Calculated properties

potassium lanthanum sulfide (KLaS2) in R-3m, No. 166, point defect P_S | r²SCAN+rVV10 with HSE06 band edges | unpaired electrons (charge +3): 0.00 | unpaired electrons (charge 0): 1 | unpaired electrons (charge -1): 0.00
tungsten chloride (WCl6) in P-3m1, No. 164 | r²SCAN+rVV10 | distance to the next valence band: 0.00 eV
Fe3Al8 intermetallic in C2/c, No. 15 | r2SCAN meta-GGA | electrons per atom (filled shells, Fe 3d): 7.1 | band centre from the Fermi level (filled shells, Fe 3d): -1.86 eV | electrons per atom (filled shells, Al 3p): 2.2 | band centre from the Fermi level (filled shells, Al 3p): -4.29 eV
Fe4Ni7Zn in P-1 | r2SCAN meta-GGA | formation energy: -0.07 eV/atom
P4/nmm LaSF(001) on P4mm BaTiO3(100) | r²SCAN+rVV10 with HSE06 band edges | valence offset (film less substrate): 0.25 eV | conduction offset (film less substrate): -0.68 eV
dysprosium indium carbide (Dy3InC) in Pm-3m, No. 221, hole carriers | HSE06 hybrid DFT | Seebeck coefficient at 600 K (doping 1e+18 per cm³): -27 μV/K | Seebeck coefficient at 600 K (doping 1e+19 per cm³): -24 μV/K | Seebeck coefficient at 600 K (doping 1e+20 per cm³): 3 μV/K | Seebeck coefficient at 600 K (doping 1e+21 per cm³): 84 μV/K
KMg2Cd2As3 in R-3m | PET-OMat-S (machine-learned potential) | formation energy: -0.46 eV/atom
Au2Ag3 in R-3m, on the lattice of Ni2Ag3 | HSE12s | theoretical band gap: 0.00 eV
barium bismuth oxide (Ba3Bi4O12) in Im-3m, No. 229 | r2SCAN meta-GGA | mean Bader charge (Ba): 1.61 e | mean Bader charge (Bi): 2.44 e | mean Bader charge (O): -1.22 e
lanthanum lutetium selenide (LaLuSe3) in P21/m, No. 11 | HSE06 hybrid DFT | theoretical least direct gap: 2.09 eV | theoretical band gap with spin-orbit coupling: 1.54 eV
γ′-Ni3Al in Pm-3m | DFT (PBEsol) | lowest optical phonon at the zone centre (negative if imaginary): 213.1 cm⁻¹
Ta2NbMn3 intermetallic in P4/mmm, No. 123 | r2SCAN meta-GGA | interband ε2 (3 eV): 28 | interband ε2 (5 eV): 16